Computed values

r2SCAN run on ZnTa2O6 (zinc tantalate) (space group P4_2/mnm) finished: lattice thermal conductivity in its best direction at 300 K by the Boltzmann equation in r2SCAN = 4.72 W/(m K)
r2SCAN run on Co2Sr2Ba3N4 (space group P2_1/c), temperature: 300 (remark: without scattering by spins) finished: lattice thermal conductivity in its best direction at 300 K by the Boltzmann equation in r2SCAN = 0.94 W/(m K), mean lattice thermal conductivity with one isotope of each element at 300 K by the Boltzmann equation in r2SCAN = 0.81 W/(m K), lattice thermal conductivity along a at 300 K by the Boltzmann equation in r2SCAN = 0.78 W/(m K), lattice thermal conductivity along b at 300 K by the Boltzmann equation in r2SCAN = 0.71 W/(m K), lattice thermal conductivity along c at 300 K by the Boltzmann equation in r2SCAN = 0.94 W/(m K)
r2SCAN+rVV10 run on CuSbS2 (copper antimony disulphide) (space group Pnma) finished: lattice thermal conductivity in its best direction at 300 K by the Boltzmann equation in r2SCAN = 4.81 W/(m K)
r2SCAN+rVV10 run on SnGa4Sb2Te (space group I-42m) finished: lattice thermal conductivity in its best direction at 300 K by the Boltzmann equation in r2SCAN = 14.96 W/(m K)